When Sb2Ga2S5Se (C2) is calculated with DFT-PBEsol, the volume of the conventional unit cell is 487.1 Å³ and the number of atoms in the cell is 20.